Calculated properties

Calculations on CePmCl5 in P21/m with r²SCAN+U yield a distance between the nearest promethium and chlorine atoms of 2.80 Å and a distance between the nearest cerium and chlorine atoms of 2.87 Å.
Calculations on Co2O3H3Br in C2/m, No. 12 (temp. 300 K) with r²SCAN+U yield an intragranular κ_lat along the a axis (grain size 100 nm) of 4.2 W/(m K), a grain-interior phonon thermal conductivity parallel to b at 100 nm grain size of 2.8 W/(m K) and a c-axis lattice thermal conductivity of a single 100 nm grain of 3.7 W/(m K).